We ran EAM (force field) on tetragonal AgCu8 (space group No. 139) and found that its ΔE (vs. P-31m phase) is -14.06 meV/atom.